compound; space group; functional; result
NaBaLaBr6; P3; HSE06; "elastic stiffness coefficient c33 41.35 GPa; elastic stiffness coefficient c44 17.47 GPa; ν_H 0.303; polycrystalline longitudinal elastic wave velocity v_l 3.140 km/s; polycrystalline transverse sound velocity 1.669 km/s; Debye temperature derived from elastic moduli 176.8 K"
Nb2P4O15; P-1; r2SCAN; "distance to the convex hull 16 meV atom⁻¹; cohesive energy of the solid 5.78 eV/atom; ρ 3.04 g/cm³"
TaNb3C4; Cmmm; r2SCAN; "volume-normalized absorption cross section of a small nanosphere in water (400–700 nm) 22 μm²/μm³; volume-normalized absorption cross section of a small nanosphere in water (700–1350 nm) 5.5 μm²/μm³"
MgIr2B2; I4/mmm; r2SCAN; "elastic constant C11 371 GPa; elastic constant C12 224 GPa; elastic constant C13 150 GPa; elastic constant C33 301 GPa; elastic constant C44 98.5 GPa; elastic constant C66 211 GPa"